DFT results

| compound | space group | system | functional | remark | result |
|---|---|---|---|---|---|
| FeSc2Al2O6N | P6_3mc, #186 | - | r2SCAN+U | - | magnetization M 0.00 μ_B/atom |
| PaP | Fm-3m, #225 | - | DFT-r2SCAN | - | real relative permittivity (n² − k²) at 633 nm 1.6; imaginary part of the dielectric constant at a wavelength of 633 nm 6.0 |
| In3AsSe6 | P-1, #2 | - | DFT-HSE06 | - | calculated E_g 1.41 eV |
| Cs2CuNbSe4 | Fddd, #70 | - | r2SCAN+rVV10 | - | convex hull distance ΔE_hull 0.0 meV per atom; cohesive energy of the solid 4.07 eV/atom; mass per unit volume 4.65 g/cm³ |
| Ta4InGa | C2/m | - | CHGNet 0.3.0 (machine-learned potential) | doubtful: it relaxed to a cell whose proportions differ from the given one's by over 8% | volume 18.2 A^3/atom |
| RhPaTe2 | P2_1/m, #11 | - | r2SCAN+rVV10 | - | convex hull distance ΔE_hull 33 meV per atom; cohesive energy of the solid 5.30 eV/atom; mass per unit volume 8.43 g/cm³; spin-orbit-corrected formation energy per atom -0.888 eV/atom |
| Sr2TeO5 | I-4, #82 | - | DFT-r2SCAN | - | formation energy per atom -2.15 eV/atom |
| chalcopyrite AgAlS2 | I-42d | Al on S's site | r2SCAN with HSE06 band edges | further charges may be stable | no-phonon line energy for hole trapping by the defect in charge state 0 1.79 eV; reorganization energy for hole capture by the q = 0 defect 0.33 eV; mean phonon energy E_ph for capture of a hole by the 0 charge state 32 meV; lower limit on the Huang–Rhys factor for hole capture by a center of charge 0 10.3; crossing-point barrier for nonradiative multiphonon hole capture by the center in charge state 0 1.60 eV; emission maximum assuming radiative hole capture by a center of charge 0 1.46 eV |